First-principles data

When TiFe2Pb (Fm-3m) is calculated with DFT (PBEsol), the unit cell volume (Z = 4) is 221.9 Å³. When NbVW (P-3m1) is calculated with TM, the conventional cell volume is 93.64 Å³ and the number of atoms in the cell is 6. When Ca2AgZn (P4/mmm) is calculated with PET-OMat-S (machine-learned potential), the volume of the unit cell is 102.0 Å³, the number of atoms in the cell is 4 and the volume per atom is 25.49 Å³. We ran DFT (PBEsol) on PbGe5C6 (P3m1) and found that its cell volume V (12 atoms) is 155.1 Å³ and its volume per atom is 12.93 Å³. We ran DFT (r2SCAN) on LaRhGe (Pnma) and found that its volume of the unit cell (Z = 4) is 268.1 Å³. We ran DFT (PBE) on SnPb7 (Pmm2) and found that its unit cell volume (Z = 1) is 344.7 Å³ and its volume per atom is 43.09 Å³. When Na2Li2Ba3SrH12 (P-4m2) is calculated with SevenNet-l3i5 (machine-learned potential), the unit cell volume is 271.4 Å³ and the number of formula units Z is 1. When Ni2PtH5 (I-4m2) is calculated with DFT (r2SCAN), the conventional cell volume (16 atoms) is 106.7 Å³.